{"compound": "Cd4PoSe3", "space_group": "Pmm2, no. 25", "method": "hybrid DFT (HSE06)", "theoretical energy gap [eV]": 0.6}